Calculated properties

Formula  Space group  Theory  Lowest optical phonon at the zone centre (negative if imaginary) [cm⁻¹]  Mean linear thermal expansion coefficient at 300 K [10⁻⁶/K]  Mean Grüneisen parameter at 300 K  Heat capacity at constant pressure at 300 K [J/(mol K)]  Entropy at 298.15 K [J/(mol K)]
InGaAl3N5  Imm2  PET-OMAD-S (machine-learned potential)  101.0  3.287  0.722  169.6  150.5